Crystal, Symmetry, Case, Theory, net magnetic moment μ [μ_B/atom]
β-indium(II) selenide, P63/mmc, -, r²SCAN+rVV10, 0.00
tetragonal Y2Co4Si3P, P4mm, "collinear AFM, moments changing sign from one (001) plane to the next", DFT-PBEsol, 0.07
tetragonal Hf3Pt4Sb4, I-42m, -, DFT-r2SCAN, 0.00
orthorhombic HBO2 (metaboric acid), Pca21, -, r²SCAN+rVV10, 0.00